FeIn(AsO4)2 [I-4m2, No. 119] (for T = 600 K) was studied in r2SCAN+U, where its frequency below which heat is carried in 100 nm grains (50%) equals 90 cm-1 and its frequency below which heat is carried in 100 nm grains (90%) equals 300 cm-1.

Electrons in NaBC6H3F5 [P21] was studied in r2SCAN with spin–orbit coupling, where its Seebeck coefficient at 900 K (doping 1e+18 per cm³) equals -586 μV/K, its Seebeck coefficient at 900 K (doping 1e+19 per cm³) equals -388 μV/K and its Seebeck coefficient at 900 K (doping 1e+20 per cm³) equals -196 μV/K.

Within HSE06, SrNi2O4 [P21/m, No. 11] is found to have an electronic permittivity of 5.21, a refractive index of 2.28, a birefringence of 0.555, a reflectance below the gap of 0.153 and an electronic polarisability of 11.7 Å³ per formula unit.

Within r2SCAN+rVV10, NbN(100) (Fm-3m) on top of Lu2Si2O7(110) (C2/m) (remark: this method failed a lab check: work of separation) is found to have a work of separation of 1.25 J/m².